Computed values

Compound  Space group  Functional  Result
InAlN2  P3m1  PET-MAD-S 1.6 (machine-learned potential)  unit cell volume 51.47 Å³; number of formula units Z 1
WReS4  Pm  optB88-vdW  unit cell volume 225.9 Å³; number of formula units Z 2; volume per atom 18.82 Å³
Lu4V3MoO14  R-3m  r2SCAN+U  unit cell volume (hexagonal axes) 745.8 Å³; number of formula units Z 3
Li5CuSn2  I-42d  r2SCAN meta-GGA  unit cell volume (32 atoms) 526.7 Å³